SmBi8 in P-3m1 by r2SCAN+rVV10 → conventional cell volume 306.8 Å³, number of atoms in the cell 9, volume per atom 34.09 Å³
SnGeTe4 in Cmc21 by LDA → conventional cell volume 708.4 Å³, number of formula units Z 4, volume per atom 29.52 Å³
Nb2VZn in P4/mmm by GGA-PBEsol → conventional cell volume (Z = 1) 61.78 Å³
As2Ir2La in No. 129 by rev-vdW-DF2 → conventional cell volume (10 atoms) 187.1 Å³, volume per atom 18.71 Å³
SSr4Te3 in No. 65 by MACE-MPA-0+D3(BJ) (machine-learned potential) → conventional cell volume 541.0 Å³, number of atoms in the cell 16
Hf4C3N in R-3m by GGA-PBEsol → conventional cell volume (hexagonal axes) 289.2 Å³, number of formula units Z 3
LaCa6 in R-3 by r²SCAN → conventional cell volume (hexagonal axes, Z = 3) 883.4 Å³
HgZn2Te3 in Cc by GGA-PBEsol → conventional cell volume 714.2 Å³, number of formula units Z 4, volume per atom 29.76 Å³
Fe2NiPt in No. 10 by LDA → conventional cell volume (Z = 1) 47.23 Å³
AlBa3Ga2Ir3Sr3 in No. 8 by SG4 → conventional cell volume 809.7 Å³, number of atoms in the cell 24
CdGe2Li4Pt in No. 160 by r²SCAN → conventional cell volume (hexagonal axes, 24 atoms) 358.1 Å³, volume per atom 14.92 Å³
Rb2TeO4 (rubidium tellurate) in No. 139 by mBEEF → conventional cell volume 230.9 Å³, number of formula units Z 2
COsRe4 in No. 187 by r²SCAN → conventional cell volume 78.06 Å³, number of formula units Z 1, volume per atom 13.01 Å³
SrHf2F11 in Ibam by r²SCAN → conventional cell volume 902.7 Å³, number of atoms in the cell 56
As2CuPtSr2 in No. 187 by BLYP → conventional cell volume (6 atoms) 148.5 Å³, volume per atom 24.76 Å³
Cd2SeTe in No. 115 by GGA-PBEsol → conventional cell volume (4 atoms) 124.6 Å³
Ni2PSbS2 in P21 by GGA-PBE → conventional cell volume 193.3 Å³, number of formula units Z 2, volume per atom 16.11 Å³
Rb2LiRhBr6 in Pnnm by r2SCAN+rVV10 → conventional cell volume (20 atoms) 570.2 Å³
Ir3Co4 in Immm by GGA-PBEsol → conventional cell volume 166.5 Å³, number of formula units Z 2
H2KPS4 in No. 43 by r2SCAN+rVV10 → conventional cell volume (64 atoms) 1405 Å³
BaCoF6Ni in No. 9 by PBE+U → conventional cell volume (Z = 4) 568.1 Å³
Au2SnTe4Zn in No. 82 by B3PW91 → conventional cell volume (16 atoms) 509.4 Å³, volume per atom 31.84 Å³
NdScSb in I4/mmm by r2SCAN+rVV10 → conventional cell volume (Z = 4) 326.6 Å³
Br2KNa in No. 166 by r2SCAN+rVV10 → conventional cell volume (hexagonal axes) 360.7 Å³, number of atoms in the cell 12, volume per atom 30.06 Å³
Mg2BiNbN4 in I-4m2 by GGA-PBE → conventional cell volume 200.7 Å³, number of atoms in the cell 16, volume per atom 12.55 Å³
InCl (indium(I) chloride) in No. 63 by GGA-PBEsol → conventional cell volume 219.4 Å³, number of atoms in the cell 8
Sc5Co2 in C2/c by r²SCAN → conventional cell volume (28 atoms) 549.9 Å³
cubic perovskite cesium niobate by SevenNet-0 (machine-learned potential) → conventional cell volume 72.35 Å³, number of formula units Z 1, volume per atom 14.47 Å³
F5SrTi in No. 15 by r2SCAN+U → conventional cell volume (Z = 4) 371.6 Å³
BiSbSe4Sn in No. 160 by rev-vdW-DF2 → conventional cell volume (hexagonal axes, Z = 3) 584.7 Å³
La3Mn2O14Sb3 in No. 166 by HSE → conventional cell volume (hexagonal axes, Z = 3) 877.1 Å³
MoP3TaW in No. 38 by GGA-PBEsol → conventional cell volume (12 atoms) 175.3 Å³